Calculated properties

Formula & Space group & Method & Result \\
\hline
cubic CrAl3 & Pm-3m & r²SCAN & R at λ = 450 nm 58 %; R at λ = 550 nm 61 %; R at λ = 633 nm 55 %; R at λ = 650 nm 56 % \\
orthorhombic Sr2Cu2In & Immm & GGA-PBEsol & cell volume per atom 25 Å³ per atom \\